Crystal, Symmetry, Case, experiment, Functional, Surface energy per unit area [J m-2]
Ta2Nb2CN(11-20) surface, "P3m1, No. 156", 7.8 Å film, -, GGA-PBEsol, 3.31
ErMoB4(010) surface, "Pbam, No. 55", "B-terminated, with B and Er beneath", -, r2SCAN meta-GGA, 2.91
BaLa2Se4(110) surface, "I-42d, No. 122", -, -, r2SCAN meta-GGA, 0.63
cubic titanium carbide(110) surface, -, "terminated by a half-occupied layer of TiC, with TiC beneath", TiC (Fm-3m): mean surface energy 1.19 J/m² (polycrystal), r2SCAN meta-GGA, 2.83